At the r²SCAN+rVV10 level, CdTl₃Cs₃Cl₈ (R3̄m) shows a theoretical smallest direct gap including spin–orbit coupling (SOC) of 3.72 eV.

According to r²SCAN+rVV10, K2Pd3PtSe6 (R-3m) has a theoretical smallest direct gap including spin–orbit coupling (SOC) of 1.04 eV.